DFT results

compound & space group & method & result & observed \\
\hline
tetragonal Sc3Co2Ni & P4/mmm & r²SCAN & G-modulus 62.9 GPa; Young's modulus of elasticity 158 GPa; ν 0.25; mass per unit volume 5.54 g/cm³; modulus of hydrostatic compression 106 GPa; universal elastic anisotropy index 0.03 & - \\
Y4CuAg3 & P4/mmm & r²SCAN & G-modulus 31.7 GPa; Young's modulus of elasticity 83.0 GPa; ν 0.31; mass per unit volume 6.68 g/cm³; modulus of hydrostatic compression 72.7 GPa; universal elastic anisotropy index 0.06 & - \\
Cu5Si & Cmmm & r²SCAN & G-modulus 51.0 GPa; Young's modulus of elasticity 139 GPa; ν 0.36; mass per unit volume 8.29 g/cm³; modulus of hydrostatic compression 165 GPa; universal elastic anisotropy index 4.1 & Cu5Si (cubic, P4332): density 7.9 g/cm³ \\
cubic LaYAl4 & F-43m & r²SCAN & G-modulus 51.2 GPa; Young's modulus of elasticity 125 GPa; ν 0.22; mass per unit volume 4.35 g/cm³; modulus of hydrostatic compression 75.3 GPa; universal elastic anisotropy index 0.07 & - \\
trigonal MgInGaF6 & P312 & r²SCAN & G-modulus 15.0 GPa; Young's modulus of elasticity 40.2 GPa; ν 0.34; mass per unit volume 3.80 g/cm³; modulus of hydrostatic compression 38.8 GPa; universal elastic anisotropy index 1.2 & - \\
rhombohedral Li3Cd28VSe32 & R3m & r2SCAN+rVV10 & G-modulus 13 GPa; Young's modulus of elasticity 36 GPa & - \\
rock-salt ScSb & Fm-3m & PBEsol & G-modulus 38 GPa; Young's modulus of elasticity 97 GPa & - \\
K4ZnO3 & P-1 & r²SCAN & G-modulus 11.3 GPa; Young's modulus of elasticity 30.0 GPa; ν 0.34; mass per unit volume 2.93 g/cm³; modulus of hydrostatic compression 29.1 GPa; universal elastic anisotropy index 1.3 & - \\